First-principles data

With HISS, we obtain for SrRu₂GeAs (I4mm, No. 107) an electronic density of states near the Fermi level (within about 0.4 eV) of 0.315 states/eV per atom.